monoclinic Ba3Pa2PuN6 (C2/m) by r²SCAN → energy above the convex hull 0.0 meV/atom, crystal binding energy relative to isolated atoms 5.67 eV/atom, density of states at the Fermi level 0.33 per eV per atom, γ_band 9.5 mJ/(mol K²), volumetric mass density 9.10 g/cm3, ΔEf with SOC -1.452 eV/atom
monoclinic InGa3Bi (C2/m) by r²SCAN → energy above the convex hull 136 meV/atom, crystal binding energy relative to isolated atoms 2.54 eV/atom, density of states at the Fermi level 0.37 per eV per atom, γ_band 4.35 mJ/(mol K²), volumetric mass density 7.45 g/cm3, ΔEf with SOC 0.106 eV/atom
tetragonal SrScSn (P4/nmm) by r²SCAN → energy above the convex hull 0.0 meV/atom, crystal binding energy relative to isolated atoms 3.74 eV/atom, density of states at the Fermi level 0.15 per eV per atom, γ_band 1.05 mJ/(mol K²), volumetric mass density 4.42 g/cm3, ΔEf with SOC -0.713 eV/atom
monoclinic MnFe2SnC (C2/m) by r²SCAN → energy above the convex hull 90 meV/atom, crystal binding energy relative to isolated atoms 4.63 eV/atom, density of states at the Fermi level 0.29 per eV per atom, γ_band 3.45 mJ/(mol K²), volumetric mass density 7.82 g/cm3, ΔEf with SOC 0.060 eV/atom
trigonal SrScZn2Ga2 (P-3m1) by r²SCAN → energy above the convex hull 0.0 meV/atom, crystal binding energy relative to isolated atoms 2.95 eV/atom, density of states at the Fermi level 0.38 per eV per atom, γ_band 5.34 mJ/(mol K²), volumetric mass density 5.34 g/cm3
rhombohedral Ti2Cr3Fe (R-3m) by r²SCAN → energy above the convex hull 137 meV/atom, crystal binding energy relative to isolated atoms 4.02 eV/atom, density of states at the Fermi level 0.58 per eV per atom, γ_band 8.16 mJ/(mol K²), volumetric mass density 6.37 g/cm3
orthorhombic CaMgCu (Cmcm) by r²SCAN → energy above the convex hull 32 meV/atom, crystal binding energy relative to isolated atoms 2.65 eV/atom, density of states at the Fermi level 0.51 per eV per atom, γ_band 3.63 mJ/(mol K²), volumetric mass density 3.11 g/cm3
tetragonal HfPt6In (P4/mmm) by r²SCAN → energy above the convex hull 0.0 meV/atom, crystal binding energy relative to isolated atoms 6.19 eV/atom, density of states at the Fermi level 0.51 per eV per atom, γ_band 9.60 mJ/(mol K²), volumetric mass density 18.84 g/cm3, ΔEf with SOC -0.799 eV/atom
orthorhombic La5Bi2Sb2 (Cmce) by r2SCAN+rVV10 → energy above the convex hull 41 meV/atom, crystal binding energy relative to isolated atoms 4.78 eV/atom, density of states at the Fermi level 0.88 per eV per atom, γ_band 18.72 mJ/(mol K²), volumetric mass density 7.40 g/cm3, ΔEf with SOC -1.235 eV/atom
orthorhombic Pd6PtGa2 (Fmmm) by r²SCAN → energy above the convex hull 38 meV/atom, crystal binding energy relative to isolated atoms 4.41 eV/atom, density of states at the Fermi level 0.44 per eV per atom, γ_band 9.36 mJ/(mol K²), volumetric mass density 12.13 g/cm3, ΔEf with SOC -0.410 eV/atom
RbLi4Cu3F12 (Im-3) by r²SCAN → energy above the convex hull 43 meV/atom, crystal binding energy relative to isolated atoms 3.92 eV/atom, density of states at the Fermi level 0.76 per eV per atom, γ_band 36.0 mJ/(mol K²), volumetric mass density 4.13 g/cm3
orthorhombic BaEu2VO5 (Immm) by r2SCAN+U → energy above the convex hull 0.0 meV/atom, density of states at the Fermi level 0.83 per eV per atom, γ_band 17.64 mJ/(mol K²), volumetric mass density 7.28 g/cm3
tetragonal NiPt6Ag (P4/mmm) by r²SCAN → energy above the convex hull 33 meV/atom, crystal binding energy relative to isolated atoms 5.24 eV/atom, density of states at the Fermi level 0.85 per eV per atom, γ_band 16.00 mJ/(mol K²), volumetric mass density 18.55 g/cm3, ΔEf with SOC -0.027 eV/atom
tetragonal PuHF (P4/nmm) by r²SCAN → energy above the convex hull 68 meV/atom, crystal binding energy relative to isolated atoms 4.27 eV/atom, density of states at the Fermi level 0.53 per eV per atom, γ_band 3.72 mJ/(mol K²), volumetric mass density 9.99 g/cm3, ΔEf with SOC -2.063 eV/atom
KPu2SnCl8 (P2/m) by r2SCAN+U → energy above the convex hull 133 meV/atom, density of states at the Fermi level 0.43 per eV per atom, γ_band 12.1 mJ/(mol K²), volumetric mass density 3.99 g/cm3, DOS(EF) (with SOC) 0.46 per eV per atom
orthorhombic BaInSn4 (Immm) by r²SCAN → energy above the convex hull 45 meV/atom, crystal binding energy relative to isolated atoms 3.24 eV/atom, density of states at the Fermi level 0.34 per eV per atom, γ_band 4.86 mJ/(mol K²), volumetric mass density 6.48 g/cm3, ΔEf with SOC -0.324 eV/atom